Calculated properties

Formula  Space group  Theory  Result
Ga2AlPSb2  I-4m2  PBEsol on HSE06 bands with spin–orbit coupling  spherically averaged electron mobility μn (300 K) 706.3 cm²/(V s); basal-plane electron mobility at room temperature 769.1 cm²/(V s); μe along c at room temperature 580.6 cm²/(V s); directionally averaged hole mobility at room temperature 1100 cm²/(V s); hole drift mobility μp (⊥ c, T = 300 K) 1321 cm²/(V s); μh along c at room temperature 659.7 cm²/(V s)
LiZrRuAs  F-43m  PBEsol on HSE06 bands with spin–orbit coupling  spherically averaged electron mobility μn (300 K) 134.3 cm²/(V s); directionally averaged hole mobility at room temperature 95.76 cm²/(V s)